First-principles data

Q: What does the study of adsorption in HSE06 (starting from r2SCAN's structures) give for Pt6HfY (0001) in R-3m, rhombohedral?
A: The adsorption energy of O by HSE06 is 0.74 eV.